- Sr2AuN (R-3m): r²SCAN vibrational free energy (50 K) 26 meV/atom, vibrational free energy (100 K) 19 meV/atom, vibrational free energy (200 K) -7 meV/atom, vibrational free energy (298 K) -45 meV/atom, vibrational free energy (600 K) -202 meV/atom, vibrational free energy (1000 K) -470 meV/atom
- ZnTe (P6_422): r²SCAN+rVV10 vibrational free energy (50 K) 21 meV/atom, vibrational free energy (100 K) 15 meV/atom, vibrational free energy (200 K) -12 meV/atom, vibrational free energy (298 K) -50 meV/atom, vibrational free energy (600 K) -212 meV/atom, vibrational free energy (1000 K) -486 meV/atom
- Pd3P2S8 (P-3m1): r²SCAN+rVV10 vibrational free energy (50 K) 48 meV/atom, vibrational free energy (100 K) 45 meV/atom, vibrational free energy (200 K) 30 meV/atom, vibrational free energy (298 K) 6 meV/atom, vibrational free energy (600 K) -107 meV/atom, vibrational free energy (1000 K) -314 meV/atom
- cherepanovite (RhAs): r²SCAN vibrational free energy (50 K) 30 meV/atom, vibrational free energy (100 K) 26 meV/atom, vibrational free energy (200 K) 7 meV/atom, vibrational free energy (298 K) -23 meV/atom, vibrational free energy (600 K) -157 meV/atom, vibrational free energy (1000 K) -395 meV/atom
- Ca2Zn2P3 (C2/m): r²SCAN vibrational free energy (50 K) 37 meV/atom, vibrational free energy (100 K) 34 meV/atom, vibrational free energy (200 K) 18 meV/atom, vibrational free energy (298 K) -7 meV/atom, vibrational free energy (600 K) -129 meV/atom, vibrational free energy (1000 K) -348 meV/atom
- K3InP2 (Ibam): r²SCAN+rVV10 vibrational free energy (50 K) 25 meV/atom, vibrational free energy (100 K) 20 meV/atom, vibrational free energy (200 K) -4 meV/atom, vibrational free energy (298 K) -39 meV/atom, vibrational free energy (600 K) -190 meV/atom, vibrational free energy (1000 K) -449 meV/atom
- Ba2PaO4 (Pbam): r²SCAN vibrational free energy (50 K) 42 meV/atom, vibrational free energy (100 K) 38 meV/atom, vibrational free energy (200 K) 23 meV/atom, vibrational free energy (298 K) -3 meV/atom, vibrational free energy (600 K) -122 meV/atom, vibrational free energy (1000 K) -337 meV/atom
- zincblende BeSe: r²SCAN vibrational free energy (50 K) 60 meV/atom, vibrational free energy (100 K) 59 meV/atom, vibrational free energy (200 K) 48 meV/atom, vibrational free energy (298 K) 30 meV/atom, vibrational free energy (600 K) -63 meV/atom, vibrational free energy (1000 K) -242 meV/atom
- Cs2RbAs2Cl9 (P-3m1): r²SCAN+rVV10 vibrational free energy (50 K) 22 meV/atom, vibrational free energy (100 K) 15 meV/atom, vibrational free energy (200 K) -13 meV/atom, vibrational free energy (298 K) -53 meV/atom, vibrational free energy (600 K) -217 meV/atom, vibrational free energy (1000 K) -494 meV/atom
- AgInSbSe4 (Imma): r²SCAN+rVV10 vibrational free energy (50 K) 20 meV/atom, vibrational free energy (100 K) 13 meV/atom, vibrational free energy (200 K) -15 meV/atom, vibrational free energy (298 K) -54 meV/atom, vibrational free energy (600 K) -219 meV/atom, vibrational free energy (1000 K) -498 meV/atom
- GaCrF6 (R-3): r²SCAN+U vibrational free energy (50 K) 61 meV/atom, vibrational free energy (100 K) 59 meV/atom, vibrational free energy (200 K) 50 meV/atom, vibrational free energy (298 K) 33 meV/atom, vibrational free energy (600 K) -55 meV/atom, vibrational free energy (1000 K) -230 meV/atom
- β-BiNbO4: r²SCAN vibrational free energy (50 K) 60 meV/atom, vibrational free energy (100 K) 58 meV/atom, vibrational free energy (200 K) 46 meV/atom, vibrational free energy (298 K) 26 meV/atom, vibrational free energy (600 K) -72 meV/atom, vibrational free energy (1000 K) -258 meV/atom
- Cu3MnSe4 (P-43m): r²SCAN vibrational free energy (50 K) 27 meV/atom, vibrational free energy (100 K) 22 meV/atom, vibrational free energy (200 K) 0.0 meV/atom, vibrational free energy (298 K) -33 meV/atom, vibrational free energy (600 K) -179 meV/atom, vibrational free energy (1000 K) -431 meV/atom
- Sc2Zr3Fe2 (C2/m): r²SCAN vibrational free energy (50 K) 28 meV/atom, vibrational free energy (100 K) 25 meV/atom, vibrational free energy (200 K) 6 meV/atom, vibrational free energy (298 K) -25 meV/atom, vibrational free energy (600 K) -162 meV/atom, vibrational free energy (1000 K) -402 meV/atom
- breyite (CaSiO3) (P-1): r²SCAN vibrational free energy (50 K) 85 meV/atom, vibrational free energy (100 K) 84 meV/atom, vibrational free energy (200 K) 77 meV/atom, vibrational free energy (298 K) 63 meV/atom, vibrational free energy (600 K) -11 meV/atom, vibrational free energy (1000 K) -163 meV/atom
- YPtSn (P-62m): r²SCAN vibrational free energy (50 K) 22 meV/atom, vibrational free energy (100 K) 16 meV/atom, vibrational free energy (200 K) -9 meV/atom, vibrational free energy (298 K) -45 meV/atom, vibrational free energy (600 K) -201 meV/atom, vibrational free energy (1000 K) -468 meV/atom